DFT results

| compound | space group | theory | largest atom-resolved magnetic moment [μB] | saturation magnetization [T] | magnitude of the spin polarization at the Fermi level [%] |
|---|---|---|---|---|---|
| monoclinic Fe5Ga2Si | C2/m | r2SCAN | 2.77 | 1.50 | 38 |